Calculated properties

TmYb2NbO6 (P21/c, No. 14)
functional: PBE
remark: 4f moments left out
net moment per formula unit: 0.00 μB